DFT results

Crystal & Space group & Case & expt. & Method & Remark & Result \\
\hline
Al3PAs2 & I-4m2 & - & - & PBEsol & doubtful & CBM effective mass 0.31 m₀ \\
Rh$_6$Ni$_2$Nb & C2/m, #12 & - & - & r2SCAN & - & Nb–Rh nearest-neighbor distance 2.62 Å; Ni–Rh nearest-neighbor distance 2.63 Å \\
TiAu4 & I4/m & (101) surface, 16.9 Å film & - & PET-OMat-S (machine-learned potential) & - & γ$_{surf}$ 1.35 J/m² \\
RuGdSr$_2$O$_6$ & P2$_1$/c, #14 & 600 K & - & r2SCAN & - & phonon frequency below which 50% of the heat is carried 58 cm^-1; phonon frequency below which 90% of the heat is carried 173 cm^-1 \\
silver(I) hexafluorophosphate (AgPF$_6$) & Fm-3m, #225 & - & - & TPSSh & - & calculated minimum direct energy gap 4.467 eV \\
Ni$_2$La$_2$O$_3$N & Fmmm, #69 & - & - & r2SCAN & - & cell volume per atom 13.1 Å³/atom \\
PuMnKBr$_6$ & P-31c, #163 & - & - & r²SCAN+U & - & magnetic moment per atom 0.00 μB/atom \\
gallium(III) nitride (GaN) & Cmc2$_1$, #36 & - & GaN (wurtzite, P63mc): density 6.085 g/cm³ & r2SCAN & - & lattice parameter a 3.189 Å; unit cell dimension b 5.523 Å; c-axis lattice parameter 5.194 Å; ρ$_{calc}$ 6.079 g cm⁻³; avg. NN distance r$_{NN}$ 1.949 Å; average distance between Ga and its 4 nearest neighbours 1.951 Å \\
ULi$_2$SeS$_2$ & C2/m, #12 & - & - & r2SCAN & - & U-site μ$_{spin}$ magnitude (incl. SOC) 1.79 μ_B; net spin moment with SOC 1.88 μB per formula unit \\
AlZn$_2$LiO$_4$ & I-42m, #121 & - & - & HSE06 & - & CBM effective mass 0.35 m₀ \\
Ba2In2O5 & Ima2 & -1% biaxial strain in the (001) plane & - & PBEsol & doubtful & ε(0) 14.9 \\
GeTiO3 & Pm-3m & - & - & TM & - & cell volume per atom 11.6 Å³/atom \\
Tl$_5$Te$_3$ & I4/mcm, #140 & - & - & r²SCAN+rVV10 & - & 6s orbital population per Tl atom (occupied states) 1.7; occupied Tl 6s band centre relative to E$_F$ -5.02 eV; 6p orbital population per Tl atom (occupied states) 1.2; 5s orbital population per Te atom (occupied states) 1.7; occupied Te 5s band centre relative to E$_F$ -10.49 eV; 5p orbital population per Te atom (occupied states) 4.3 \\
ZrHf$_2$P & Cmcm, #63 & - & - & r2SCAN & - & elastic stiffness constant C$_{11}$ 204 GPa; elastic stiffness constant C$_{12}$ 89.4 GPa; elastic stiffness constant C$_{13}$ 131 GPa; elastic stiffness constant C$_{22}$ 243 GPa; elastic stiffness constant C$_{23}$ 72.2 GPa; elastic stiffness constant C$_{33}$ 207 GPa \\
Se2S & C2 & - & - & r²SCAN with spin–orbit coupling & - & intrinsic σ/τ at 900 K 0.0021 ×10¹⁸ per Ω m s \\
TiPbLiF$_6$ & Cc, #9 & - & - & r²SCAN+U & - & electron effective mass at 9° from [101] 8.6 m₀; electron effective mass along [010] 25 m₀; electron effective mass at 28° from [10−1] 38 m₀ \\
AgAu & P4/nmm & 4 + 4 superlattice & - & PBEsol+D3 & - & N(E) within ~0.4 eV of E$_F$ 0.271 states/eV per atom \\
Pt$_9$PdTi$_2$ & P4/mmm, #123 & - & - & r2SCAN & - & calculated band gap with SOC 0.00 eV \\
WLa$_3$C$_3$ & Cmcm, #63 & - & - & r2SCAN & - & cell volume per atom 20.2 Å³/atom \\
Pd$_{72}$GeSi$_{23}$ & P1, #1 & - & - & r2SCAN & - & cell volume per atom 14.5 Å³/atom \\
Pu$_2$PaMnO$_8$ & P-1, #2 & - & - & r²SCAN shifted to the HSE06 gap & - & RI at 589 nm (44° from the c axis) 2.29; 589 nm refractive index along an indicatrix axis inclined at 25° to b 2.46; refractive index n at 47° from [100] (λ = 589 nm) 2.53 \\
orthorhombic LaYO3 & Pnma & - & - & PBEsol & - & cell volume per atom 15.0 Å³/atom \\
Y$_2$TeS$_2$ & Immm, #71 & - & - & HSE06 & - & calculated smallest valence-to-conduction band separation at the same k-point 2.94 eV; ρ$_{calc}$ 4.07 g cm⁻³; formation energy ΔE$_{cp}$ relative to the most competing phases 3 meV per atom \\
GdLaO$_2$Cl$_2$ & P4mm, #99 & - & - & r2SCAN & - & m$_e$* (∥ ab) 40 m₀; electron m* (∥ c) 47 m₀ \\